Simulation summary

## ordered Cr4In0.5Ga0.5 in P4/m, superlattice, 1/1 stacking
r²SCAN results
remark: not the ground state; doubtful: two programs disagree under PBEsol
extinction coefficient κ (λ = 589 nm): 3.868